Simulation summary

* rutile CrO<sub>2</sub>: r²SCAN, quasi-harmonic to first order, at constant pressure, with the electrons' part, if any r2SCAN-calculated heat capacity Cp at room temperature 54.6 J/(mol K)
* tetragonal MnSiSr in P4/nmm: r²SCAN+rVV10 energy above the convex hull 0.0 meV per atom, cohesion energy 3.88 eV per atom, density of states at the Fermi energy 0.04 per eV per atom, bare linear specific-heat coefficient γ<sub>b</sub> 0.27 mJ/(mol K²), calculated density 4.08 g/cc
* MgHfPt4Si2 in Amm2: r²SCAN energy above the convex hull 28 meV per atom, cohesion energy 5.97 eV per atom, density of states at the Fermi energy 0.22 per eV per atom, bare linear specific-heat coefficient γ<sub>b</sub> 4.08 mJ/(mol K²), calculated density 13.7 g/cc, formation energy with SOC -0.930 eV per atom
* CdZn3Se4 in P-4m2: r²SCAN+rVV10 molar heat capacity at constant volume at 50 K 71.2 J/(mol K), molar heat capacity at constant volume at 100 K 136.0 J/(mol K), molar heat capacity at constant volume at 200 K 179.2 J/(mol K), molar heat capacity at constant volume at 298 K 189.6 J/(mol K), molar heat capacity at constant volume at 600 K 196.8 J/(mol K), molar heat capacity at constant volume at 1000 K 198.4 J/(mol K)
* monoclinic Ga<sub>11</sub>PdSr in C2/m: r²SCAN energy above the convex hull 132 meV per atom, cohesion energy 3.02 eV per atom, density of states at the Fermi energy 0.30 per eV per atom, bare linear specific-heat coefficient γ<sub>b</sub> 9.1 mJ/(mol K²), calculated density 6.54 g/cc
* tetragonal AcOPRh in P4/nmm: r²SCAN energy above the convex hull 0.0 meV per atom, cohesion energy 6.02 eV per atom, density of states at the Fermi energy 0.29 per eV per atom, bare linear specific-heat coefficient γ<sub>b</sub> 2.76 mJ/(mol K²), calculated density 8.36 g/cc, formation energy with SOC -2.218 eV per atom
* CoSb2O6 in P42/mnm: r²SCAN+U vibrational entropy S<sub>vib</sub> at T = 50 K 5.4 J/(mol K), vibrational entropy S<sub>vib</sub> at T = 100 K 29.7 J/(mol K), vibrational entropy S<sub>vib</sub> at T = 200 K 92.7 J/(mol K), vibrational entropy S<sub>vib</sub> at T = 298 K 150.3 J/(mol K), vibrational entropy S<sub>vib</sub> at T = 600 K 281.7 J/(mol K), vibrational entropy S<sub>vib</sub> at T = 1000 K 389.7 J/(mol K)
* orthorhombic NPTi<sub>3</sub> in Cmcm: r²SCAN energy above the convex hull 0.0 meV per atom, cohesion energy 5.99 eV per atom, density of states at the Fermi energy 0.42 per eV per atom, bare linear specific-heat coefficient γ<sub>b</sub> 4.90 mJ/(mol K²), calculated density 4.98 g/cc
* NiPt3Ag2 in P-3m1: r²SCAN energy above the convex hull 15 meV per atom, cohesion energy 4.66 eV per atom, density of states at the Fermi energy 0.56 per eV per atom, bare linear specific-heat coefficient γ<sub>b</sub> 7.98 mJ/(mol K²), calculated density 15.65 g/cc, formation energy with SOC -0.069 eV per atom
* trigonal As<sub>2</sub>Ni<sub>2</sub>SrY in P-3m1: r²SCAN energy above the convex hull 9 meV per atom, cohesion energy 4.53 eV per atom, density of states at the Fermi energy 0.28 per eV per atom, bare linear specific-heat coefficient γ<sub>b</sub> 3.96 mJ/(mol K²), calculated density 6.21 g/cc
* melt-quenched amorphous silicon magnesium lanthanum oxide (Si<sub>0.66</sub>Mg<sub>0.26</sub>La<sub>0.08</sub>O<sub>1.7</sub>): r²SCAN+rVV10 (remark: a learned potential made the glass) vibrational entropy S<sub>vib</sub> at room temperature 1.85 k_B per atom, vibrational zero-point energy 94.1 meV per atom
* cubic Ba<sub>2</sub>O<sub>6</sub>TaTi in Fm-3m, at 3 GPa: PBEsol+DMFT Sommerfeld constant 10.61 mJ/(mol K²)
* orthorhombic AuPd<sub>3</sub>Sn<sub>2</sub> in Pmc2<sub>1</sub>: r²SCAN energy above the convex hull 60 meV per atom, cohesion energy 4.08 eV per atom, density of states at the Fermi energy 0.31 per eV per atom, bare linear specific-heat coefficient γ<sub>b</sub> 4.38 mJ/(mol K²), calculated density 11.95 g/cc, formation energy with SOC -0.367 eV per atom
* monoclinic CaNiSn<sub>2</sub> in P2<sub>1</sub>/m: r²SCAN energy above the convex hull 10 meV per atom, cohesion energy 3.79 eV per atom, density of states at the Fermi energy 0.42 per eV per atom, bare linear specific-heat coefficient γ<sub>b</sub> 3.92 mJ/(mol K²), calculated density 6.09 g/cc, formation energy with SOC -0.475 eV per atom
* tetragonal NiPd<sub>3</sub>S<sub>4</sub> in P4<sub>2</sub>/m: r²SCAN vibrational entropy S<sub>vib</sub> at T = 50 K 16.0 J/(mol K), vibrational entropy S<sub>vib</sub> at T = 100 K 58.4 J/(mol K), vibrational entropy S<sub>vib</sub> at T = 200 K 142.4 J/(mol K), vibrational entropy S<sub>vib</sub> at T = 298 K 208.0 J/(mol K), vibrational entropy S<sub>vib</sub> at T = 600 K 338.4 J/(mol K), vibrational entropy S<sub>vib</sub> at T = 1000 K 437.6 J/(mol K)
* hexagonal Au<sub>4</sub>KNa<sub>6</sub> in P-6m2: r²SCAN energy above the convex hull 35 meV per atom, cohesion energy 2.17 eV per atom, density of states at the Fermi energy 0.39 per eV per atom, bare linear specific-heat coefficient γ<sub>b</sub> 10.0 mJ/(mol K²), calculated density 5.51 g/cc, formation energy with SOC -0.245 eV per atom
* monoclinic Al<sub>2</sub>GaMoSc<sub>2</sub> in C2/m, +5.4% shear deformation between [010] and [100]: PBEsol+DMFT Sommerfeld constant 12.462 mJ/(mol K²)
* hexagonal AlC<sub>2</sub>Cr<sub>2</sub>Ti in P6<sub>3</sub>/mmc, uniaxial [0001] strain of +2%: PBEsol+DMFT Sommerfeld constant 17.880 mJ/(mol K²)
* Ni3VSe3S in R3m: r²SCAN energy above the convex hull 18 meV per atom, cohesion energy 4.22 eV per atom, density of states at the Fermi energy 0.35 per eV per atom, bare linear specific-heat coefficient γ<sub>b</sub> 6.56 mJ/(mol K²), calculated density 5.28 g/cc
* orthorhombic BiFeSe in Pbca: r²SCAN vibrational entropy S<sub>vib</sub> at T = 50 K 19.5 J/(mol K), vibrational entropy S<sub>vib</sub> at T = 100 K 51.3 J/(mol K), vibrational entropy S<sub>vib</sub> at T = 200 K 95.7 J/(mol K), vibrational entropy S<sub>vib</sub> at T = 298 K 123.9 J/(mol K), vibrational entropy S<sub>vib</sub> at T = 600 K 175.5 J/(mol K), vibrational entropy S<sub>vib</sub> at T = 1000 K 213.3 J/(mol K)
* monoclinic La<sub>3</sub>Mg in C2/m: r²SCAN energy above the convex hull 42 meV per atom, cohesion energy 3.41 eV per atom, density of states at the Fermi energy 0.99 per eV per atom, bare linear specific-heat coefficient γ<sub>b</sub> 9.32 mJ/(mol K²), calculated density 5.43 g/cc
* orthorhombic Ag<sub>2</sub>InS<sub>4</sub>Sn in Pmn2<sub>1</sub>: r²SCAN+rVV10 energy above the convex hull 124 meV per atom, cohesion energy 3.47 eV per atom, density of states at the Fermi energy 0.19 per eV per atom, bare linear specific-heat coefficient γ<sub>b</sub> 3.60 mJ/(mol K²), calculated density 4.87 g/cc, formation energy with SOC -0.373 eV per atom
* Ce2PrPm3N6 in C2/m: r²SCAN energy above the convex hull 0.0 meV per atom, density of states at the Fermi energy 0.40 per eV per atom, bare linear specific-heat coefficient γ<sub>b</sub> 11.3 mJ/(mol K²), calculated density 7.82 g/cc, μ<sub>tot</sub> (excl. Pr 4f and Pm 4f moments) 0.00 μB per formula unit
* monoclinic AlGaV<sub>3</sub> in C2/m: r²SCAN cohesion energy 4.35 eV per atom, density of states at the Fermi energy 0.59 per eV per atom, bare linear specific-heat coefficient γ<sub>b</sub> 7.00 mJ/(mol K²), calculated density 5.77 g/cc